{"compound": "LiSrO", "space_group": "P4/nmm", "method": "DFT (r2SCAN)", "minimum plasma frequency over all directions [eV]": 0.43, "largest principal value of the plasma frequency tensor [eV]": 3.62, "plasma frequency for light polarized along a [eV]": 3.62, "ωp (E ∥ b) [eV]": 3.62, "plasma energy along the c direction [eV]": 0.43, "r.m.s. velocity on the Fermi surface [10⁵ m/s]": 5.84}
{"compound": "R-3c NdAlO3(10-11) on Pnnm RuP2(010)", "method": "r2SCAN+rVV10", "ideal work of separation (W_sep) [J/m^2]": 0.73, "d_min (film–substrate) [angstrom]": 2.44, "interface dipole Δ [eV]": -1.41}
{"compound": "monoclinic Ca2ZnAsN", "space_group": "P21/m", "system": "holes", "method": "r2SCAN with spin–orbit coupling", "remark": "The undoped crystal's own electrons and holes change the coefficient by 10 μV/K or more up to 10¹⁸ per cm³ at 900 K, and the second set's often at heavier doping and lower temperature too. Those values hang on the gap, and on giving electrons and holes the same relaxation time. r2SCAN usually makes a gap too narrow. HSE06 gives these bands a gap of 1.45 eV", "maximum power factor per unit relaxation time (PF/τ) at room temperature [×10¹⁰ W/(m K² s)]": 6.0, "maximum power factor per unit relaxation time (PF/τ) at 600 K [×10¹⁰ W/(m K² s)]": 19, "maximum power factor per unit relaxation time (PF/τ) at 900 K [×10¹⁰ W/(m K² s)]": 34}
{"compound": "La6Au2ON", "space_group": "P21/c", "method": "r2SCAN+rVV10", "modulus of elasticity in shear [GPa]": 26.8, "elastic modulus [GPa]": 71.8, "Poisson coefficient": 0.34, "volumetric mass density [g/cc]": 8.27, "bulk modulus −V(∂P/∂V) [GPa]": 74.3, "universal elastic anisotropy index": 0.12}
{"compound": "rhombohedral YBiSe3", "space_group": "R3m", "system": "wavelength: 850, thickness: 1500, diameter: 30, bias: 3, gap: HSE06, bands: hse06, hole mobility: 10, shift: 0.45", "method": "HSE06, with r2SCAN's spin-orbit correction and a shift set by hand", "remark": "with an input set by hand", "calculated band gap energy Eg of the photodiode material [eV]": 1.21}
{"compound": "triclinic Pd4Ge", "space_group": "P-1", "method": "DFT (r2SCAN)", "free-carrier plasma frequency [eV]": 4.97, "vF,rms [×10⁵ m/s]": 5.47, "ρ0λ product [×10⁻¹⁶ Ω m²]": 11.6, "lowest plasma frequency ωp [eV]": 4.70, "highest plasma frequency ωp in any direction [eV]": 5.12, "resistivity–mean free path product along the best axis [×10⁻¹⁶ Ω m²]": 11.1}
{"compound": "tetragonal manganomanganic oxide", "space_group": "I41/amd", "method": "r2SCAN+D3", "remark": "D3 may have made this false", "elastic constant C33 [GPa]": 174, "elastic constant C44 [GPa]": 49.9, "elastic constant C66 [GPa]": 24.6}
{"compound": "tetragonal SrIrIn5", "space_group": "P4/mmm", "method": "DFT (r2SCAN)", "spectral width of the hyperbolic regime [eV]": 0.00, "mean imaginary dielectric constant ε₂ due to interband transitions at wavelengths of 800 to 2500 nm": 34}
{"compound": "triclinic C20H17ClN2O4", "space_group": "P1", "method": "r2SCAN+rVV10", "m*_DOS (electrons) [mₑ]": 13, "electron effective density of states (Nc) at room temperature [cm^-3]": 1.2e+21, "splitting between the lowest and second-lowest conduction bands [eV]": 1.01, "hole effective mass [mₑ]": 11, "hole DOS effective mass [mₑ]": 11, "valence band effective density of states Nv at room temperature [cm^-3]": 8.7e+20}
{"compound": "hexagonal Co4PtNi", "space_group": "P6/mmm", "system": "at a pressure of 12 GPa", "method": "DFT-PBEsol", "lowest Γ-point phonon frequency excluding acoustic modes (imaginary reported as negative) [1/cm]": 49.94}
{"compound": "rhombohedral Ba2SeS", "space_group": "R-3m", "system": "Cl_S", "method": "r2SCAN+rVV10 with HSE06 band edges", "remark": "further charges may be stable", "(0/+) thermodynamic transition level above the valence band edge [eV]": 2.87, "donor ionization energy (0/+) [eV]": 0.04}
{"compound": "triclinic Tl2MnAcCl8", "space_group": "P-1", "method": "r2SCAN+U+rVV10 shifted to the HSE06 gap", "refractive index for 589 nm light polarised at an angle of 18° to the b-axis": 1.95, "589 nm refractive index for polarization 34° off the c-axis": 2.10, "refractive index for 589 nm light polarised at an angle of 43° to the a-axis": 2.39}
{"compound": "monoclinic CaFeO2", "space_group": "C2/m", "method": "r2SCAN+U", "volumetric mass density [g/cc]": 4.47, "formation energy with respect to competing phases [meV/atom]": 46}
{"compound": "La2CF", "space_group": "R3m", "method": "DFT (r2SCAN)", "main component Vzz of the EFG tensor at C [×10²¹ V/m²]": 0.36, "(Vxx − Vyy)/Vzz at the C site": 0.00, "main component Vzz of the EFG tensor at F [×10²¹ V/m²]": -0.24, "(Vxx − Vyy)/Vzz at the F site": 0.00}
{"compound": "orthorhombic CsP7", "space_group": "Pbcm", "method": "r2SCAN and r2SCAN+rVV10", "highest infrared-active longitudinal optical mode frequency [1/cm]": 487}
{"compound": "tetragonal Ba2RhZn3Ge4", "space_group": "P-4m2", "method": "DFT (r2SCAN)", "calculated bandgap [eV]": 0.0}
{"compound": "tetragonal Ca2GeSiN4", "space_group": "I-4", "system": "Ca_Ge, in equilibrium with the host's decomposition products", "method": "r2SCAN with HSE06 band edges", "formation energy with the Fermi level at midgap [eV]": 3.31}
{"compound": "rhombohedral NaLaFe6Pd2Sb24", "space_group": "R-3", "system": "temperature: 300", "method": "DFT (r2SCAN)", "r2SCAN Boltzmann-transport lattice thermal conductivity κl along the best-conducting direction at room temperature [W/mK]": 3.58, "isotope-pure κph at room temperature, averaged over directions (BTE, r2SCAN) [W/mK]": 3.34, "four-phonon contribution to the total scattering rate of heat-carrying phonons at room temperature (BTE, r2SCAN) [%]": 9.0, "MFP below which phonons contribute 50% of κ_lat at room temperature (r²SCAN, BTE) [nm]": 87.8, "lattice thermal conductivity κa at room temperature from r2SCAN BTE calculations [W/mK]": 3.20, "b-axis lattice thermal conductivity at room temperature from the Boltzmann transport equation with r2SCAN [W/mK]": 3.20}
{"compound": "monoclinic Sc4CoBi", "space_group": "C2/c", "method": "DFT (r2SCAN)", "ρλ along the worst axis [×10⁻¹⁶ Ω m²]": 176, "transport spin polarization [%]": -6}
{"compound": "PtO2N2", "space_group": "R-3m", "method": "r2SCAN+rVV10", "conduction-band effective mass parallel to the ab plane [mₑ]": 3.0, "effective electron mass in the c direction [mₑ]": 7.4}
{"compound": "orthorhombic rhodium monogermanide", "space_group": "Pnma", "method": "DFT (r2SCAN)", "Tc assuming an effective Coulomb repulsion μ* of 0.10 [K]": 3.1, "Tc assuming an effective Coulomb repulsion μ* of 0.16 [K]": 1.4}
{"compound": "trigonal Ge2As2Se5", "space_group": "P-3m1", "system": "n-type carriers", "method": "r2SCAN with spin–orbit coupling", "remark": "The undoped crystal's own electrons and holes change the coefficient by 10 μV/K or more up to 10¹⁸ per cm³ at 600 K and up to 10¹⁹ at 900 K, and the second set's often at heavier doping and lower temperature too. Those values hang on the gap, and on giving electrons and holes the same relaxation time. r2SCAN usually makes a gap too narrow. HSE06 gives these bands a gap of 0.70 eV", "900 K Seebeck coefficient when doped to 1e+19 carriers per cubic centimeter [μV K⁻¹]": -180, "900 K Seebeck coefficient when doped to 1e+20 carriers per cubic centimeter [μV K⁻¹]": -259, "900 K Seebeck coefficient when doped to 1e+21 carriers per cubic centimeter [μV K⁻¹]": -134}
{"compound": "monoclinic Mg2Cr2O7", "space_group": "C2/m", "system": "parallel spin alignment", "method": "GAM", "total magnetic moment per atom [μB per atom]": 0.2}
{"compound": "rhombohedral LaAu4In3", "space_group": "R-3m", "method": "DFT (r2SCAN)", "modulus of elasticity in shear [GPa]": 17.2, "elastic modulus [GPa]": 47.9, "Poisson coefficient": 0.39, "volumetric mass density [g/cc]": 11.8, "bulk modulus −V(∂P/∂V) [GPa]": 63.6, "universal elastic anisotropy index": 4.5}
{"compound": "monoclinic C9H5CrNO4", "space_group": "P21/c", "method": "r2SCAN+rVV10", "average volume per atom [Å3/atom]": 11}
{"compound": "orthorhombic C10H8Cl2MnN2", "space_group": "Pban", "method": "r2SCAN+rVV10", "CB effective mass mn* within the layers [mₑ]": 2.6, "m*_DOS (electrons) [mₑ]": 6.3, "electron effective density of states (Nc) at room temperature [cm^-3]": 4e+20, "separation between the lowest conduction band and the next one of the same spin [eV]": 0.00, "hole effective mass [mₑ]": 9.4, "hole eff. mass (in-plane) [mₑ]": 6.3}
{"compound": "monoclinic Sr2LuRhO6", "space_group": "P21/c", "method": "DFT (r2SCAN)", "heat of formation [eV atom⁻¹]": -2.6}
{"compound": "orthorhombic BaAuGa2", "space_group": "Cmcm", "method": "DFT (r2SCAN)", "heat of formation [eV atom⁻¹]": -0.6}
{"compound": "monoclinic NaYVO4F", "space_group": "C2/m", "method": "DFT (r2SCAN)", "CBM effective mass [mₑ]": 1.90}
{"compound": "triclinic Ca2ZrTiGe2O10", "space_group": "P-1", "system": "at a temperature of 300 K", "method": "DFT (r2SCAN)", "lattice thermal conductivity along the a axis [W/mK]": 3.1, "lattice thermal conductivity along the b axis [W/mK]": 3.5, "lattice thermal conductivity κl in the c direction [W/mK]": 2.9}
{"compound": "orthorhombic dipotassium tritelluride", "space_group": "Pnma", "system": "As_Te, Wyckoff site 4c, atomic coordinates 0.38, 0.25, 0.19", "method": "hybrid DFT (HSE06)", "acceptor ionization energy (-/0) [eV]": 0.95, "(-/0) thermodynamic transition level below the conduction band edge [eV]": 0.31}
{"compound": "monoclinic Sr2IrTaO6", "space_group": "C2/m", "system": "n-type carriers", "method": "HSE06 with spin–orbit coupling", "300 K Seebeck coefficient when doped to 1e+18 carriers per cubic centimeter [μV K⁻¹]": -574, "300 K Seebeck coefficient when doped to 1e+19 carriers per cubic centimeter [μV K⁻¹]": -380, "300 K Seebeck coefficient when doped to 1e+20 carriers per cubic centimeter [μV K⁻¹]": -203, "300 K Seebeck coefficient when doped to 1e+21 carriers per cubic centimeter [μV K⁻¹]": -51}